Calculated properties

Ca3V2O8 in R-3m by SevenNet-l3i5 (machine-learned potential) => unit-cell volume (hexagonal axes, 39 atoms) 522.7 Å³